DFT results

## barium tetraborate (BaB4O7) [Pmn21, #31]
derived from diffusion Monte Carlo on cohesion (with LDA's fixed nodes) and from the RPA on formation and cohesion (on r2SCAN's orbitals) results
cohesive-energy deficit in the random-phase approximation (RPA): 0.31 eV/atom

## Fm-3m Pt(110) on a P4mm BaTiO3(110) substrate, lattice match 2
r2SCAN+rVV10 with HSE06 band edges results
remark: this method failed a lab check: a barrier's change between two metals on one substrate
ΦBn: 0.732 eV
ΦBp: 2.55 eV

## TlTbP2Se6 [P21]
r2SCAN and r2SCAN+rVV10 results
remark: signs depend on the cell's orientation
ionic Pockels coefficient r22: -1.23 pm/V
ionic Pockels coefficient r61: -0.65 pm/V
ionic Pockels coefficient r43: 0.38 pm/V
ionic Pockels coefficient r12: -0.13 pm/V
ionic Pockels coefficient r63: 0.21 pm/V
ionic Pockels coefficient r32: 0.41 pm/V

## Cu3TiTe2Se2 [Cmm2, #35]
r2SCAN meta-GGA results
Cu 3d PDOS per atom integrated over occupied states: 9.7
EF-referenced center of mass of the occupied Cu 3d partial DOS: -2.33 eV
Ti 3d PDOS per atom integrated over occupied states: 2.9
EF-referenced center of mass of the occupied Ti 3d partial DOS: -1.95 eV
Te 5s PDOS per atom integrated over occupied states: 1.8
EF-referenced center of mass of the occupied Te 5s partial DOS: -11.09 eV

## BaSrZn5 [Pnma, #62]
r2SCAN meta-GGA results
zz component of the Ba electric-field-gradient tensor in its principal axis system: 6.74 ×10²¹ V/m²
(Vxx − Vyy)/Vzz at the Ba site: 0.85
size of the Ba NMR quadrupolar coupling CQ: 38.4 MHz
maximum barium nuclear quadrupole resonance (NQR) frequency: 21.4 MHz
zz component of the Sr electric-field-gradient tensor in its principal axis system: -2.15 ×10²¹ V/m²
(Vxx − Vyy)/Vzz at the Sr site: 0.60

## V6CoIr5 [C2/m, #12]
r2SCAN meta-GGA results
average Bader charge of V: 1.15 e
average Bader charge of Co: -0.43 e
average Bader charge of Ir: -1.29 e

## Y2MgRh4Sn3 [P-4m2]
r2SCAN meta-GGA results
average Bader charge of Y: 1.79 e
average Bader charge of Mg: 1.54 e
average Bader charge of Rh: -1.29 e
average Bader charge of Sn: 0.02 e

## Al2Si2O5(OH)4 [Cc]
r2SCAN+rVV10 results
E_exf per unit area: 34.2 meV/Å^2
layer exfoliation energy (ΔE_exf): 46 meV per atom
E_exf (unrelaxed layer): 48.2 meV/Å^2
vacuum potential jump across the isolated layer: 2.99 eV

## ZnGa2SiO6 [P-6m2, #187], external pressure of 2 GPa
rev-vdW-DF2 results
calculated bandgap energy: 0.00 eV

## Sr2Be3Sc2SiO10 [R3m, #160]
DD-r2SCANH with spin-orbit coupling results
calculated bandgap energy: 7.07 eV

## La3TiO6 [Cmc21, #36]
r2SCAN+U results
Nv at 300 K: 1.5e+21 per cm³
separation of the two highest valence bands in the VBM spin channel: 0.00 eV

## Ag3Hf3S8 [R-3m, #166]
r2SCAN meta-GGA results
plasma frequency ωp: 1.65 eV
square root of the mean-square Fermi velocity: 2.44 ×10⁵ m/s
product of resistivity and mean free path: 46.4 ×10⁻¹⁶ Ω m²
ħω_p,min: 1.49 eV
maximum Drude plasma frequency: 1.94 eV
ρλ along the most favorable axis: 36.9 ×10⁻¹⁶ Ω m²

## BaNi2(AsO4)2 [R-3, #148], at a temperature of 300 K
r2SCAN+U results
intragrain lattice thermal conductivity along a for a grain size of 100 nm: 3.6 W/(m·K)
lattice contribution to the thermal conductivity along b within one grain of size 100 nm: 3.6 W/(m·K)
intragrain lattice thermal conductivity along c for a grain size of 100 nm: 1.3 W/(m·K)

## K3MnH6 [Fm-3m, #225]
r2SCAN shifted to the HSE06 gap results
linear absorption coefficient (direct transitions, 589 nm): 0.00 per μm
limiting efficiency of a 0.5-micrometre-thick solar cell based on the direct absorption spectrum: 0.7 %

## HfNi4Rh [F-43m]
r2SCAN meta-GGA results
N(EF): 0.83 per eV per atom

## Sr5P8 [C2/m, #12], C at the P position (C_P), 4i site at (0.29, 0, 0.74)
r2SCAN+rVV10 with HSE06 band edges results
PL band width W(300 K) for electron capture by the 0 state: 0.40 eV

## NaLi3B2F10 [C2/m, #12], +1% biaxial (001) strain at constant perpendicular cell length
r2SCAN meta-GGA results
remark: without LO-TO splitting
top zone-centre optical mode: 1089 cm-1

## LiZrRhSn [F-43m, #216]
r2SCAN+rVV10 with the gap of HSE06, with independent particles results
maximum refractive index over all polarization directions at a wavelength of 1550 nm: 4.08

## Pt2AgAu [P2/m, #10], +2% equibiaxial strain in (001)
HSE06 hybrid DFT results
lowest zone-center optical phonon frequency (negative if imaginary): 72.38 cm-1

## K5Cu3O4 [P-1, #2]
r2SCAN+U results
crystal density: 2.93 g/cm³
decomposition energy (negative if stable): 28 meV per atom

## KZnScTe3 [Cmcm, #63]
r2SCAN+rVV10 results
cell volume per atom: 30.4 Å³ per atom

## Ba6PS4 [Cmcm, #63]
r2SCAN+rVV10 results
N(EF): 0.20 per eV per atom

## 3R-tantalum disulfide [R3m, #160]
vdW-DF3-opt2 results
net magnetic moment μ: 0.00 μB/atom

## V2RuGa [F-43m, #216]
r2SCAN meta-GGA results
V 3d PDOS at EF (states/eV/V atom): 0.49
Ru 4d PDOS at EF (states/eV/Ru atom): 0.24
Ga 4s PDOS at EF (states/eV/Ga atom): 0.020
Ga 4p PDOS at EF (states/eV/Ga atom): 0.051

## InSnVCl6 [P312, #149]
r2SCAN+U+rVV10 results
average Bader charge of In: 0.86 e
average Bader charge of Sn: 1.38 e
average Bader charge of V: 1.76 e
average Bader charge of Cl: -0.67 e

## Sr2SnSeS3 [Ama2], electrons
HSE06 + SOC results
largest ratio of power factor to scattering time at 300 K: 2.4 ×10¹⁰ W/(m K² s)
largest ratio of power factor to scattering time at 600 K: 6.1 ×10¹⁰ W/(m K² s)
largest ratio of power factor to scattering time at 900 K: 8.9 ×10¹⁰ W/(m K² s)

## BaZn(CN2)2 [Pbca], (100) surface, ending in Zn over N
r2SCAN meta-GGA results
outward relaxation of surface Zn atoms relative to the slab center: -0.59 Å

## Hf3Zr2Fe2 [C2/m]
r2SCAN meta-GGA results
elastic stiffness constant C11: 177 GPa
elastic stiffness constant C12: 71.4 GPa
elastic stiffness constant C13: 86.8 GPa
elastic stiffness constant C22: 178 GPa
elastic stiffness constant C23: 70.0 GPa
elastic stiffness constant C33: 188 GPa

## ordered Mg0.2Cd0.8Se [R3m, #160]
HSE06 + SOC results
Sa (undoped, 900 K): -665 μV/K
Seebeck coefficient along c at zero doping and T = 900 K: -907 μV/K

## Ba7Ge3N2 [Cmmm, #65]
r2SCAN meta-GGA results
interband imaginary permittivity ε″ at 0.5 eV: 11
interband imaginary permittivity ε″ at 0.75 eV: 8.1
interband imaginary permittivity ε″ at 1 eV: 8.9
interband imaginary permittivity ε″ at 1.25 eV: 7.6
interband imaginary permittivity ε″ at 1.5 eV: 10
interband imaginary permittivity ε″ at 2 eV: 13

## NiBi3 [Im-3, #204]
r2SCAN+rVV10 results
cell volume per atom: 27.1 Å³ per atom

## CaCuBi [Pnma, #62]
PET-OMat-S (machine-learned potential) results
cell volume per atom: 24.3 Å³ per atom